DFT results

| formula | symmetry | case | theory | remark | result |
|---|---|---|---|---|---|
| HfCd2In | P4/mmm | - | r²SCAN | - | In 5p orbital occupancy per atom 2.8; indium 5p band centre (filled states only, Fermi level at zero) -3.06 eV |
| K₂NaNpO₅ | Immm, #71 | - | r²SCAN | - | energy above the convex hull 98 meV atom⁻¹; cohesive energy 4.69 eV per atom; theoretical density 4.39 g/cc; SOC-corrected formation energy -2.364 eV per atom |
| SSn | Cmcm, #63 | - | r2SCAN+rVV10 | elastically unstable | elastic constant C11 57.7 GPa; elastic constant C12 4.7 GPa; elastic constant C13 11.5 GPa; elastic constant C22 22.7 GPa; elastic constant C23 3.8 GPa; elastic constant C33 67.8 GPa |
| Ag₂Br₇Fr₃ | I4/mmm, #139 | - | r2SCAN+rVV10 | - | Ag–Br nearest-neighbor distance 2.68 Å; Fr–Br nearest-neighbor distance 3.66 Å |
| Cs2AgGaCl6 | Fm-3m | (110) surface, 14.3 Å film | HSE | - | mean nearest-neighbour (NN) spacing 2.645 Å; separation of the film's two opposite outermost atomic planes 14.28 Å; minimum atomic pair distance r_min 2.236 Å |
| CoFe₅Ge₆ | P2/m, #10 | - | r²SCAN | - | net magnetic moment μ 0.0 μB per atom |
| CoCrSi(101) surface | Pnma, #62 | CrSi termination above Cr, from the bulk band edges | HSE | - | CBM depth below vacuum 3.6 eV |
| Co₂Cu₃ | R3̄m, #166 | - | HSE | - | ΔHf 0.0 eV per atom |
| TeOF2 | P21 | electrons | HSE06+SOC | - | thermopower at 900 K for a doping level of 1e+18 cm⁻³ -726 μV K⁻¹; thermopower at 900 K for a doping level of 1e+19 cm⁻³ -528 μV K⁻¹; thermopower at 900 K for a doping level of 1e+20 cm⁻³ -332 μV K⁻¹; thermopower at 900 K for a doping level of 1e+21 cm⁻³ -148 μV K⁻¹ |
| LaPt3Zn2 | P6/mmm | - | r²SCAN | - | ΔHf -0.9 eV per atom |
| Ba2Hf7O16 | R-3 | - | r²SCAN | - | Ba RMS displacement per axis at 298 K 0.068 Å; Hf RMS displacement per axis at 298 K 0.056 Å; O RMS displacement per axis at 298 K 0.073 Å |
| NbO₈RhSr₄ | Cmmm, #65 | hole carriers | HSE06+SOC | - | thermopower at 600 K for a doping level of 1e+18 cm⁻³ 737 μV K⁻¹; thermopower at 600 K for a doping level of 1e+19 cm⁻³ 539 μV K⁻¹; thermopower at 600 K for a doping level of 1e+20 cm⁻³ 341 μV K⁻¹; thermopower at 600 K for a doping level of 1e+21 cm⁻³ 148 μV K⁻¹ |
| Ag₂Ca₂Ge | C2/m, #12 | - | r²SCAN | - | principal EFG component Vzz at the Ge site 4.07 ×10²¹ V/m²; EFG asymmetry (Ge) 1; modulus of the germanium nuclear quadrupole coupling e²Qq/h 19.3 MHz; highest nuclear quadrupole resonance frequency of germanium 2.94 MHz |
| AgAt₅Na₄ | R3̄m, #166 | - | r2SCAN+rVV10 shifted to the HSE06 gap | - | calculated absorption onset relative to the band gap 0.52 eV; direct-transition absorption onset at α = 10 × 10⁴ cm⁻¹ 4.22 eV; absorption coefficient at 589 nm from direct transitions 0.00 per μm; ideal solar cell efficiency for a 0.5 μm thick absorber with direct absorption only 3.5 % |
| Nb₂O₈TiZn | C2/c, #15 | - | HSE | - | calculated bandgap energy 4.5 eV |
| Li4NiNbO6 | C2 | - | r2SCAN+U | - | ΔHf -2.3 eV per atom |
| IrO₆RuSr₂(101̄1) surface | R3̄, #148 | a half-occupied layer of Ru termination above O | r²SCAN | - | μ_loc (topmost Ru atoms) 0.47 μ_B; μ_loc (topmost Ir atoms) 0.28 μ_B |
| MnO₆Sn₂Zn | R3, #146 | - | HSE | - | largest sphere-integrated Mn moment magnitude 4.21 μ_B |
| MoO₆Sc₃ | R3̄, #148 | - | r2SCAN+U | - | Sc 3d orbital occupancy per atom 1.2; occupied Sc 3d band center relative to the valence band maximum -4.08 eV; Mo 4d orbital occupancy per atom 4.1; occupied Mo 4d band center relative to the valence band maximum -2.71 eV; O 2p orbital occupancy per atom 5.0; occupied O 2p band center relative to the valence band maximum -3.70 eV |
| LiSe₂Zr | P3̄m1, #164 | - | r²SCAN | - | Li RMS displacement per axis at 0 K 0.103 Å; Zr RMS displacement per axis at 0 K 0.045 Å; Se RMS displacement per axis at 0 K 0.042 Å |
| As₇Cr₇O₄₈Sn₈TaY | Cmm2, #35 | - | r2SCAN+U | the magnetic order is undecided | maximum local moment m_max 2.44 μ_B; saturation magnetization 0.05 T; energy of the lowest non-ferromagnetic order relative to the ferromagnetic state -1 meV per magnetic atom |
| BCuSSe | Cc, #9 | absolute temperature 300 K | r²SCAN | - | frequency below which phonons contribute 50% of κL in 100 nm grains 66 cm^-1; frequency below which phonons contribute 90% of κL in 100 nm grains 206 cm^-1 |
| Ba₇In₃O₂ | Cmmm, #65 | - | r²SCAN | - | elastic constant C44 19.6 GPa; elastic constant C55 20.4 GPa; elastic constant C66 18.8 GPa |
| Ag₂Ba₂NiO₂Se₂(103) surface | I4/mmm, #139 | NiO termination above BaAg, from the bulk band edges | r²SCAN | - | valence band maximum below the vacuum level 4.5 eV |